YCuSi in P6₃/mmc, no. 194 was studied in r2SCAN+rVV10, where its density equals 5.42 g/cm³, its energy above competing phases equals -76 meV/atom, its cohesive energy equals 5.17 eV/atom and its states at Fermi level equals 0.41 per eV per atom. MgBH in R-3m, no. 166 was studied in DFT-r2SCAN, where its density equals 2.01 g/cm³, its cohesive energy equals 3.51 eV/atom and its states at Fermi level equals 0.181 per eV per atom. Within r2SCAN+rVV10, Lu₂CdTe₄ in Fd-3m, no. 227 is found to have a density of 6.85 g/cm³, an energy above competing phases of 10 meV/atom and a cohesive energy of 4.18 eV/atom. InAlO₃ in R3m, no. 160 was studied in optB86b-vdW, where its density equals 5.71 g/cm³ and its energy above competing phases equals 43 meV/atom. Na₂Li₄S₃ in I4/mmm, no. 139 was studied in r2SCAN+rVV10, where its density equals 1.89 g/cm³, its energy above competing phases equals 2 meV/atom and its cohesive energy equals 3.44 eV/atom. Li₆Pb₂O₅ in C2/m, no. 12 was studied in DFT-r2SCAN, where its density equals 5.43 g/cm³, its energy above competing phases equals 32 meV/atom and its cohesive energy equals 3.98 eV/atom. titanite-type CaSi₂O₅ in C2/c, no. 15 was studied in DFT-r2SCAN, where its density equals 3.64 g/cm³, its energy above competing phases equals 61 meV/atom and its cohesive energy equals 6.32 eV/atom. ScGa(BO₃)₂ in R-3, no. 148 was studied in DFT-PBE, where its density equals 4.03 g/cm³, its energy above competing phases equals 0 meV/atom and its cohesive energy equals 6.35 eV/atom. CoCrVO₇ in P-1, no. 2 was studied in r2SCAN+U, where its density equals 3.63 g/cm³ and its energy above competing phases equals 41 meV/atom. Within DFT-r2SCAN, ScIrSi in Pnma, no. 62 is found to have a density of 9.23 g/cm³, an energy above competing phases of -116 meV/atom, a cohesive energy of 6.51 eV/atom and a states at Fermi level of 0.26 per eV per atom. Within DFT-PBE, Lu2(CN2)3 in P6/mmm is found to have a density of 4.14 g/cm³ and a cohesive energy of 6.52 eV/atom. OsIr₃Al₄ in Im-3m, no. 229 was studied in DFT-r2SCAN, where its density equals 13.57 g/cm³, its energy above competing phases equals -12 meV/atom, its cohesive energy equals 6.43 eV/atom and its states at Fermi level equals 0.14 per eV per atom.